{"compound": "Cs1 F1 O6 W2", "space_group": "C2", "method": "r²SCAN+rVV10", "volume of the unit cell [Å³]": 950.4, "number of atoms in the cell": 60}
{"compound": "C4 Mo3 Ti1", "space_group": "C2/m", "method": "PBEsol", "unit-cell volume (Z = 2) [Å³]": 160.5}
{"compound": "C2 Hf3 In2 Sr3", "space_group": "P-4m2", "method": "PBEsol", "conventional cell volume [Å³]": 225.9, "number of formula units Z": 1, "volume per atom [Å³]": 22.59}
{"compound": "Pb3 Se4 Zn1", "space_group": "R-3m", "method": "PBEsol", "unit-cell volume (hexagonal axes) [Å³]": 615.7, "number of atoms in the cell": 24}
{"compound": "TiSSe", "space_group": "R-3m", "method": "HSE06+D3(BJ)", "unit cell volume (hexagonal axes, Z = 6) [Å³]": 349.0, "volume per atom [Å³]": 19.39}
{"compound": "O2 W1", "space_group": "C2/c", "method": "rev-vdW-DF2", "cell volume V (Z = 4) [Å³]": 134.6}
{"compound": "Sb2B2PAs3", "space_group": "Cm", "method": "PET-OMat-S (machine-learned potential)", "unit-cell volume [Å³]": 333.5, "number of atoms in the cell": 16, "volume per atom [Å³]": 20.84}
{"compound": "Al1 Ca2 Li1 Se4", "space_group": "I-4", "method": "r2SCAN", "unit cell volume [Å³]": 459.3, "number of atoms in the cell": 16}
{"compound": "Bi1 Co5 Ti1", "space_group": "Pmmn", "method": "r2SCAN", "conventional cell volume [Å³]": 814.8, "number of formula units Z": 8}
{"compound": "Al3 Ni4", "space_group": "I4/mmm", "method": "r2SCAN", "unit-cell volume [Å³]": 166.0, "number of formula units Z": 2}
{"compound": "Sb2 Si1 Zr6", "space_group": "P-62m", "method": "r²SCAN+D3(BJ)+SOC", "conventional cell volume (9 atoms) [Å³]": 192.4}
{"compound": "In1 Mg1 Pd1 Ru1", "space_group": "F-43m", "method": "LDA", "cell volume [Å³]": 244.0, "number of atoms in the cell": 16}